{"compound": "Ga4PAsBi2", "space_group": "Cm", "method": "DFT-LDA", "unit cell volume [Å³]": 417.1, "number of formula units Z": 2, "volume per atom [Å³]": 26.07}
{"compound": "ordered Ta0.5Nb0.5N", "space_group": "#25", "method": "PET-OMat-S (machine-learned potential)", "volume of the conventional unit cell [Å³]": 44.15, "number of atoms in the cell": 4, "volume per atom [Å³]": 11.04}
{"compound": "USb2", "space_group": "Pnma", "method": "PET-OMat-S (machine-learned potential)", "unit-cell volume [Å³]": 328.8, "number of formula units Z": 4, "volume per atom [Å³]": 27.40}
{"compound": "PbSnTeSe", "space_group": "#160", "method": "HSE06+D3", "unit cell volume (hexagonal axes) [Å³]": 348.4, "number of atoms in the cell": 12}
{"compound": "Sm2Cu2Tl", "space_group": "#65", "method": "r²SCAN", "unit cell volume (Z = 2) [Å³]": 224.5, "volume per atom [Å³]": 22.45}
{"compound": "In3GaAl4SbAs7", "space_group": "#6", "method": "r²SCAN", "cell volume V (16 atoms) [Å³]": 410.3}
{"compound": "Sr2HfPt4Ga3", "space_group": "#115", "method": "SevenNet-l3i5 (machine-learned potential)", "cell volume [Å³]": 208.4, "number of formula units Z": 1}
{"compound": "CoNi2Cu2", "space_group": "#160", "method": "EAM (force field)", "cell volume V (hexagonal axes, 15 atoms) [Å³]": 169.3}
{"compound": "SnGeSi4N8", "space_group": "#6", "method": "MACE-MPA-0 (machine-learned potential)", "cell volume [Å³]": 166.6, "number of atoms in the cell": 14, "volume per atom [Å³]": 11.90}
{"compound": "C10H6Te2", "space_group": "#2", "method": "r²SCAN+D3(BJ)", "unit cell volume [Å³]": 453.1, "number of atoms in the cell": 36}
{"compound": "HgPb3STe3", "space_group": "#160", "method": "PET-OMAD-S+D3(BJ) (machine-learned potential)", "unit-cell volume (hexagonal axes) [Å³]": 915.6, "number of formula units Z": 3}
{"compound": "ZrTiS4", "space_group": "R-3m", "method": "r²SCAN", "unit cell volume (hexagonal axes) [Å³]": 325.3, "number of formula units Z": 3}